First-principles data

| Formula | Space group | System | Method | E_vac − E_F [eV] |
|---|---|---|---|---|
| NaCl-type ErP | - | (110) surface plane, half a layer of ErP termination above ErP | r2SCAN | 4.14 |
| DyGe₂Pt₂ | P4/nmm | (001) surface plane, Ge termination above 2 Pt | r2SCAN | 4.45 |
| Al₂NiSr | Cmcm | (110) surface plane, 7.7 Å thin film | r2SCAN | 2.87 |
| Cu₂GeSe₂Te | Imm2 | (010) surface plane | r2SCAN | 4.50 |
| FeNb₂S₆ | - | two-dimensional crystal | HSE06 | 5.83 |
| Ge₂PdTi₂ | P4/mbm | (100) surface plane, 6.4 Å thin film | optB88-vdW | 3.63 |
| Ta₂Ti₂Zn | Fmmm | (010) surface plane, 8.7 Å thin film | r2SCAN | 4.43 |
| I₃La₃Pb | I4₁32 | (110) surface plane, half a layer of La2I4 termination above I3La3Pb | r²SCAN+rVV10 | 2.86 |